Calculated properties

Task: estimate the r2SCAN+rVV10 result for Mg2GeSe4 in I-42m.
Answer: cell volume V (14 atoms) 367.5 Å³

Task: estimate the DFT (r2SCAN) result for BaPtGa3 in I4mm.
Answer: cell volume V (Z = 2) 218.3 Å³

Q: What does DFT-PBEsol give for wurtzite gallium arsenide?
A: The cell volume V (4 atoms) is 90.56 Å³.

Task: estimate the hybrid DFT (HSE06) result for monoclinic Sc2BiS in #12.
Answer: cell volume V (8 atoms) 173.7 Å³